Computed values

Task: estimate the r2SCAN result for ScRuSn [I4/mmm].
Answer: modulus of rigidity 44.8 GPa, Young's modulus E 116 GPa, ν 0.29, density ρ 7.20 g cm⁻³, bulk modulus −V(∂P/∂V) 92.7 GPa and A^U 2.2

Task: estimate the r²SCAN+rVV10 result for amorphous Zn58Sn42 oxide (remark: a learned potential made the glass).
Answer: cv (harmonic, 100 K) 0.190 kJ/(kg K), cv (harmonic, 150 K) 0.277 kJ/(kg K), cv (harmonic, 200 K) 0.343 kJ/(kg K), cv (harmonic, 250 K) 0.392 kJ/(kg K), cv (harmonic, 300 K) 0.427 kJ/(kg K) and cv (harmonic, 400 K) 0.470 kJ/(kg K)

Task: estimate the Boltzmann equation in the hybrid HSE06 result for CaScO(BO3) [Pnma, no. 62].
Answer: wave-like tunneling fraction of κL at 300 K from the Boltzmann transport equation with HSE06 21.53 %, κL anisotropy (max/min) at 300 K from the HSE06 phonon BTE 1.72, κL along the lowest-κ direction at 300 K (HSE06, BTE) 2.42 W/(m K), mean fractional phonon linewidth ⟨Γ/ω⟩ at T = 300 K from HSE06 4.7 % and direction-averaged lattice thermal conductivity κ_lat at 300 K from the HSE06 phonon BTE 3.17 W/(m K)

Q: What does r2SCAN give for Fe13Zn3 [Amm2]?
A: The orbital-resolved DOS at EF for Fe 3d (eV⁻¹ per Fe atom) is 0.59 and the orbital-resolved DOS at EF for Zn 3d (eV⁻¹ per Zn atom) is 0.022.

Q: What does r²SCAN+rVV10 shifted to the HSE06 gap give for C8H16N2O3 [P-1, no. 2]?
A: The n(589 nm) at 9° from the a axis is 1.56, the index of refraction at 589 nm for light polarized 47° from the c-axis is 1.62 and the principal refractive index at 589 nm (45° from b) is 1.67.

Task: estimate the r²SCAN with HSE06 band edges result for a thulium-for-copper substitution in copper magnesium tin selenide [I-4, no. 82] (2c site (0, 0.5, 0.25), most favorable growth conditions for this defect) (remark: further charges may be stable).
Answer: charge-state +2 formation energy (EF at the VB maximum) 0.91 eV

Q: What does r²SCAN+rVV10 give for the (010) surface of NbVW2S8 [Pmm2, no. 25] (2 S termination above VW and, on the other side, 2 S termination above NbW)?
A: The average surface energy is 0.20 J/m^2, the cleavage energy per unit area is 25.2 meV/Å² and the average isotropic surface stress (positive = tensile) is 0.0 N/m.

Task: estimate the r²SCAN+rVV10 result for Rb3TlW2S8 [P-3m1, no. 164].
Answer: convex hull distance ΔE_hull 72 meV/atom, atomisation energy per atom 4.25 eV atom⁻¹, density ρ 4.09 g cm⁻³ and formation energy E_f calculated with spin–orbit coupling (SOC) -0.931 eV atom⁻¹

Task: estimate the r2SCAN result for the (321) surface of B2 YIn [Pm-3m].
Answer: workfunction 3.42 eV

Task: estimate the r²SCAN + spin-orbit coupling result for negative charge carriers (e⁻) in GaRhS3 [Pnma, no. 62].
Answer: S (300 K, doping 1e+18 cm⁻³) -665 μV/K, S (300 K, doping 1e+19 cm⁻³) -467 μV/K, S (300 K, doping 1e+20 cm⁻³) -274 μV/K and S (300 K, doping 1e+21 cm⁻³) -115 μV/K

Task: estimate the r2SCAN result for La4Co3Al16 [P4/mmm, no. 123].
Answer: elastic stiffness constant C11 174 GPa, elastic stiffness constant C12 53.0 GPa, elastic stiffness constant C13 34.5 GPa, elastic stiffness constant C33 178 GPa, elastic stiffness constant C44 59.1 GPa and elastic stiffness constant C66 76.6 GPa

Q: What does r2SCAN give for CdSb2O6 [P-31m] (at 600 K)?
A: The κ_lat is 4.6 W/(m K), the isotopically pure lattice thermal conductivity is 4.6 W/(m K), the lattice thermal conductivity at a crystallite size of 100 nm is 3.6 W/(m K), the lattice contribution to the thermal diffusivity is 1.5 mm²/s, the isochoric heat capacity Cv is 2.96 MJ/(m³ K) and the heat-capacity-weighted anharmonic linewidth (% of frequency) is 2.4.

Q: What does r2SCAN give for La4CuSi3 [Pmm2, no. 25]?
A: The resistivity–mean free path product along the worst axis is 98.3 ×10⁻¹⁶ Ω m² and the spin polarization of the current is 33 %.

Q: What does r2SCAN give for CsCl-type PrCd?
A: The formation energy per atom is -0.37 eV atom⁻¹.

Q: What does HSE06 + spin-orbit coupling give for LaMg3Sb3 [R-3]?
A: The thermoelectric power of the undoped crystal parallel to the a axis at 600 K is -267 μV/K, the thermoelectric power of the undoped crystal parallel to the a axis at 900 K is -166 μV/K, the undoped thermopower at 600 K with ∇T along c is 836 μV/K and the undoped thermopower at 900 K with ∇T along c is 589 μV/K.

Q: What does r²SCAN+rVV10 give for 1T-chromium disulfide?
A: The magnetic moment is 0.71 μB per atom.

Task: estimate the r²SCAN shifted to the HSE06 gap result for NbSbO5 [C2/c, no. 15].
Answer: direct absorption edge (α = 1 μm⁻¹) 4.67 eV, theoretical absorption edge offset above Eg 0.84 eV, direct absorption edge (α = 10 μm⁻¹) 5.20 eV, α_dir(589 nm) 0.00 per μm and ideal PCE at 0.5 μm absorber thickness (direct transitions only) 0.0 %

Q: What does HSE06 give for Tl3LaS3 [P2_1/m, no. 11]?
A: The theoretical band gap is 1.88 eV.

Task: estimate the r2SCAN result for CsCmO3 [Pm-3m, no. 221].
Answer: plasma energy 2.42 eV, root-mean-square Fermi velocity 2.25 ×10⁵ m/s, resistivity–mean free path product (ρλ) 22.9 ×10⁻¹⁶ Ω m² and spin polarization of the current 100 %

Task: estimate the r²SCAN+rVV10 result for Au(111) on ZrO2(111) (baddeleyite structure) (remark: this method failed a lab check: a work of adhesion's change between two substrates).
Answer: work of interfacial separation per unit area 0.66 J/m^2, work of adhesion (capped at twice the metal surface energy) 0.66 J/m^2 and Young contact angle θY 117 deg

Q: What does HSE06 give for Gd6WO12 [R-3]?
A: The theoretical smallest direct band-gap energy Eg,dir is 4.45 eV and the theoretical Eg (with SOC) is 4.27 eV.

Q: What does PBEsol give for Rh8Pd [I4/mmm, no. 139]?
A: The atomic volume is 13.6 Å³/atom.

Task: estimate the r²SCAN+U+rVV10 shifted to the HSE06 gap result for Na3MnIn3Cl8 [R-3m, no. 166].
Answer: ordinary refractive index at 589 nm 2.00 and n (E ∥ c, λ = 589 nm) 2.02

Task: estimate the r2SCAN result for Th3Am2O9 [I-4m2, no. 119].
Answer: mh* (ab plane) 2.8 m_e